Simulation summary

Formula & Space group & System & Functional & Result \\
\hline
Y$_6$Si$_2$PSe$_3$ & C2/m, no. 12 & - & r²SCAN & shear modulus 51.9 GPa; modulus of elasticity in tension 127 GPa; Poisson ratio (ν) 0.22; volumetric mass density 4.86 g/cc; modulus of hydrostatic compression 76.1 GPa; universal elastic anisotropy index 0.47 \\
Ag$_3$Zn$_2$F$_8$ & C2/m, no. 12 & - & HSE & largest absolute integrated magnetization in any Ag atomic sphere 0.31 μ_B; largest absolute integrated magnetization in any F atomic sphere 0.12 μ_B \\
γ-TiCu & P4/nmm, no. 129 & - & r²SCAN & unscreened Drude plasma energy 4.31 eV; lowest of the three principal unscreened plasma energies 3.64 eV; lowest plasmon frequency 15.11 eV; solar absorptance at zero transmittance 43 %; visible transmittance T$_{vis}$ at a film thickness of 10 nm 15 %; spectral width of the indefinite-permittivity range 0.00 eV \\
LaTa$_3$O$_9$ & Pnma, no. 62 & T/K = 600 & r²SCAN & volumetric specific heat at constant volume 3.13 MJ/(m³ K) \\